Calculated properties

crystal & space group & system & method & surface EA [eV] \\
\hline
HfSe$_2$ & P6$_3$/mmc, #194 & sheet, 1 layer & DFT (LDA) & 5.74 \\